DFT results

| crystal | space group | method | result |
|---|---|---|---|
| intermetallic Li₂Rh | P6/mmm, #191 | r²SCAN | imaginary part of the dielectric constant due to interband transitions at 3 eV 11; imaginary part of the dielectric constant due to interband transitions at 5 eV 2.5 |
| Ca2Pt4ZnSb3 | P-4m2 | r²SCAN | imaginary part of the dielectric constant due to interband transitions at 0.5 eV 52; imaginary part of the dielectric constant due to interband transitions at 0.75 eV 38; imaginary part of the dielectric constant due to interband transitions at 1 eV 18; imaginary part of the dielectric constant due to interband transitions at 1.25 eV 16; imaginary part of the dielectric constant due to interband transitions at 1.5 eV 16; imaginary part of the dielectric constant due to interband transitions at 2 eV 11 |
| PdGa2 | Cmce | r²SCAN | imaginary part of the dielectric constant due to interband transitions at 0.5 eV 89; imaginary part of the dielectric constant due to interband transitions at 0.75 eV 55; imaginary part of the dielectric constant due to interband transitions at 1 eV 34; imaginary part of the dielectric constant due to interband transitions at 1.25 eV 26; imaginary part of the dielectric constant due to interband transitions at 1.5 eV 19; imaginary part of the dielectric constant due to interband transitions at 2 eV 12 |
| anti-ThCr2Si2-type Er2BiO2 | I4/mmm | r²SCAN | imaginary part of the dielectric constant due to interband transitions at 3 eV 1.3; imaginary part of the dielectric constant due to interband transitions at 5 eV 9.2 |
| lanthanum platinum gallium germanide (La₂Pt₄GaGe₃) | P4̄m2, #115 | r²SCAN | imaginary part of the dielectric constant due to interband transitions at 0.5 eV 71; imaginary part of the dielectric constant due to interband transitions at 0.75 eV 49; imaginary part of the dielectric constant due to interband transitions at 1 eV 32; imaginary part of the dielectric constant due to interband transitions at 1.25 eV 22; imaginary part of the dielectric constant due to interband transitions at 1.5 eV 18; imaginary part of the dielectric constant due to interband transitions at 2 eV 11 |
| NdMgSi2 | I41/amd | r²SCAN | imaginary part of the dielectric constant due to interband transitions at 0.5 eV 57; imaginary part of the dielectric constant due to interband transitions at 0.75 eV 33; imaginary part of the dielectric constant due to interband transitions at 1 eV 28; imaginary part of the dielectric constant due to interband transitions at 1.25 eV 27; imaginary part of the dielectric constant due to interband transitions at 1.5 eV 23; imaginary part of the dielectric constant due to interband transitions at 2 eV 21 |
| intermetallic LaY₂ScIn₄ | R3̄m, #166 | r²SCAN | imaginary part of the dielectric constant due to interband transitions at 0.5 eV 21; imaginary part of the dielectric constant due to interband transitions at 0.75 eV 33; imaginary part of the dielectric constant due to interband transitions at 1 eV 40; imaginary part of the dielectric constant due to interband transitions at 1.25 eV 37; imaginary part of the dielectric constant due to interband transitions at 1.5 eV 35; imaginary part of the dielectric constant due to interband transitions at 2 eV 22 |
| intermetallic Y₆Pd₂Ga | Immm, #71 | r²SCAN | imaginary part of the dielectric constant due to interband transitions at 0.5 eV 62; imaginary part of the dielectric constant due to interband transitions at 0.75 eV 50; imaginary part of the dielectric constant due to interband transitions at 1 eV 34; imaginary part of the dielectric constant due to interband transitions at 1.25 eV 30; imaginary part of the dielectric constant due to interband transitions at 1.5 eV 27; imaginary part of the dielectric constant due to interband transitions at 2 eV 16 |